First-principles data

- tetragonal Mg3NiO4 (space group I4/mmm): hybrid DFT (HSE06) ω_max(Γ) in HSE06 without LO-TO splitting 542 cm-1, IR intensity of the strongest mode (HSE06) 3121 km/mol per formula unit, ΣI_IR/V (all modes, HSE06) 63.96 km/mol per Å³, HSE06 IR intensity ratio I_max/ΣI 66 %, HSE06 frequency of the most intense IR mode 400 cm-1